DFT results

crystal & space group & system & theory & lowest Γ-point phonon frequency excluding acoustic modes (imaginary reported as negative) [cm^-1] & linear CTE α$_{avg}$ (300 K) [ppm/°C] & mean Gruneisen parameter ⟨γ⟩ (300 K) & C$_p$ at 300 K [J/(mol K)] & S_298.15 [J/(mol K)] & measured \\
\hline
antifluorite Li2S & Fm-3m & at 15 GPa & PBEsol & 483.4 & 8.337 & 0.935 & 55.23 & 44.88 & Li2S (cubic, Fm-3m) at ambient pressure: standard entropy = 60.7 J/(mol K) (298 K) \\
rorisite (CaFCl) & P4/nmm & - & PBEsol & 139.9 & 23.38 & 1.795 & 70.86 & 84.00 & - \\